compound & symmetry & method & remark & energy of mixing from ZrAu2Al and ZrPd2Al in the Fm-3m structure [meV/atom] \\
\hline
AlAuPdZr & Imm2, #44 & PET-OMAD-S (machine-learned potential) & doubtful: the cell and its end members may not have kept one structure & 0.324 \\